Simulation summary

r²SCAN predicts that CaPdPt₂Si₂ in #164 has an elastic constant (C11) of 241 GPa, an elastic constant (C12) of 125 GPa, an elastic constant (C13) of 77.9 GPa, an elastic constant (C33) of 115 GPa, an elastic constant (C44) of 45.5 GPa and an elastic constant (C14) of 23.7 GPa. r²SCAN gives Ca3Ag2Sn in P-3m1 an elastic constant (C11) of 79.0 GPa, an elastic constant (C12) of 27.2 GPa, an elastic constant (C13) of 20.8 GPa, an elastic constant (C33) of 84.6 GPa, an elastic constant (C44) of 23.1 GPa and an elastic constant (C14) of -6.5 GPa. r²SCAN+rVV10 and r²SCAN gives FNSi in #31 an elastic constant (C44) of 37.7 GPa, an elastic constant (C55) of 131 GPa and an elastic constant (C66) of 15.3 GPa. r²SCAN predicts that Ga₄La₂Ni₃Rh in #115 has an elastic constant (C11) of 164 GPa, an elastic constant (C12) of 75.2 GPa, an elastic constant (C13) of 96.9 GPa, an elastic constant (C33) of 142 GPa, an elastic constant (C44) of 45.6 GPa and an elastic constant (C66) of 23.6 GPa. r²SCAN+U predicts that NiO₇P₂Zn in #2 has an elastic constant (C24) of -1.8 GPa, an elastic constant (C25) of 12.2 GPa, an elastic constant (C26) of 0.9 GPa, an elastic constant (C34) of 2.7 GPa, an elastic constant (C35) of 20.6 GPa and an elastic constant (C36) of -4.8 GPa. r²SCAN+rVV10 predicts that Cl₄Cu₂KLi in #23 has an elastic constant (C44) of 6.3 GPa, an elastic constant (C55) of 8.2 GPa and an elastic constant (C66) of 13.0 GPa. r²SCAN gives GaHo₃S₆ in #36 an elastic constant (C11) of 147 GPa, an elastic constant (C12) of 38.6 GPa, an elastic constant (C13) of 44.9 GPa, an elastic constant (C22) of 121 GPa, an elastic constant (C23) of 36.1 GPa and an elastic constant (C33) of 147 GPa. r²SCAN gives Pt₆ScTa in #123 an elastic constant (C11) of 375 GPa, an elastic constant (C12) of 186 GPa, an elastic constant (C13) of 184 GPa, an elastic constant (C33) of 368 GPa, an elastic constant (C44) of 136 GPa and an elastic constant (C66) of 141 GPa. r²SCAN predicts that Hf2Pd2GaSb in I-42d has an elastic constant (C11) of 196 GPa, an elastic constant (C12) of 108 GPa, an elastic constant (C13) of 107 GPa, an elastic constant (C33) of 194 GPa, an elastic constant (C44) of 73.8 GPa and an elastic constant (C66) of 73.7 GPa. r²SCAN predicts that FLaSe₂ in #2 has an elastic constant (C44) of 10.3 GPa, an elastic constant (C55) of 22.8 GPa, an elastic constant (C66) of 18.7 GPa, an elastic constant (C14) of 2.1 GPa, an elastic constant (C15) of -9.9 GPa and an elastic constant (C16) of -0.8 GPa. r²SCAN+rVV10 predicts that AuGeTe₃Y in #11 (remark: elastically unstable) has an elastic constant (C46) of -8.4 GPa. r²SCAN predicts that InScZr₃ in #63 has an elastic constant (C44) of 35.8 GPa, an elastic constant (C55) of 57.8 GPa and an elastic constant (C66) of 56.8 GPa. r²SCAN gives B₄Bi₂CaO₁₀ in #2 an elastic constant (C24) of -0.9 GPa, an elastic constant (C25) of 4.2 GPa, an elastic constant (C26) of -5.6 GPa, an elastic constant (C34) of 18.3 GPa, an elastic constant (C35) of 9.4 GPa and an elastic constant (C36) of -0.2 GPa. r²SCAN predicts that AlLaMgNi in #36 has an elastic constant (C44) of 43.0 GPa, an elastic constant (C55) of 59.8 GPa and an elastic constant (C66) of 41.3 GPa. r²SCAN gives AlFe₂Ga in #123 an elastic constant (C11) of 214 GPa, an elastic constant (C12) of 148 GPa, an elastic constant (C13) of 79.6 GPa, an elastic constant (C33) of 236 GPa, an elastic constant (C44) of 85.8 GPa and an elastic constant (C66) of 165 GPa. r²SCAN gives SrPdAu11 in C2/m an elastic constant (C44) of 42.7 GPa, an elastic constant (C55) of 28.1 GPa, an elastic constant (C66) of 20.9 GPa, an elastic constant (C15) of -1.4 GPa, an elastic constant (C25) of -7.5 GPa and an elastic constant (C35) of -2.9 GPa. r²SCAN+rVV10 gives C₁₂H₁₁NO₂S in #2 an elastic constant (C24) of -1.6 GPa, an elastic constant (C25) of 2.3 GPa, an elastic constant (C26) of 2.5 GPa, an elastic constant (C34) of 1.2 GPa, an elastic constant (C35) of 10.3 GPa and an elastic constant (C36) of -1.0 GPa. r²SCAN+U predicts that PrNiO3 in R-3c has an elastic constant (C11) of 279 GPa, an elastic constant (C12) of 132 GPa, an elastic constant (C13) of 123 GPa, an elastic constant (C33) of 310 GPa, an elastic constant (C44) of 98.7 GPa and an elastic constant (C14) of 3.0 GPa. r²SCAN+rVV10 predicts that CrS₄Ta in #10 has an elastic constant (C44) of 7.3 GPa, an elastic constant (C55) of 4.8 GPa, an elastic constant (C66) of 56.9 GPa, an elastic constant (C15) of 0.2 GPa, an elastic constant (C25) of -1.6 GPa and an elastic constant (C35) of 0.1 GPa. r²SCAN+rVV10 gives Bi₂S₄Sn in #62 an elastic constant (C44) of 30.0 GPa, an elastic constant (C55) of 18.5 GPa and an elastic constant (C66) of 18.7 GPa. r²SCAN gives Ru₂Y₂Zn in #71 an elastic constant (C11) of 164 GPa, an elastic constant (C12) of 109 GPa, an elastic constant (C13) of 63.8 GPa, an elastic constant (C22) of 176 GPa, an elastic constant (C23) of 86.5 GPa and an elastic constant (C33) of 144 GPa. r²SCAN predicts that CuGe₄Sr₂Zn₃ in #115 has an elastic constant (C11) of 112 GPa, an elastic constant (C12) of 39.8 GPa, an elastic constant (C13) of 49.8 GPa, an elastic constant (C33) of 113 GPa, an elastic constant (C44) of 29.1 GPa and an elastic constant (C66) of 38.7 GPa. r²SCAN+rVV10 gives C18H42O2OsP2 in P-1 an elastic constant (C11) of 19.6 GPa, an elastic constant (C12) of 6.2 GPa, an elastic constant (C13) of 5.8 GPa, an elastic constant (C22) of 20.5 GPa, an elastic constant (C23) of 13.7 GPa and an elastic constant (C33) of 22.8 GPa. r²SCAN predicts that Y2Nb2C3 in C2/m has an elastic constant (C11) of 265 GPa, an elastic constant (C12) of 83.6 GPa, an elastic constant (C13) of 98.0 GPa, an elastic constant (C22) of 311 GPa, an elastic constant (C23) of 63.7 GPa and an elastic constant (C33) of 327 GPa.